Computed values

Zr9Mo4Fe (space group P63/mmc) by r²SCAN => highest lattice vibrational frequency 242 1/cm, average phonon frequency 149 1/cm, Debye temperature from the mean lattice vibrational frequency 286 K, largest gap in the vibrational density of states (VDOS) 0 1/cm, zero-point energy 27.7 meV per atom, cV(298 K) 0.264 J/(g K)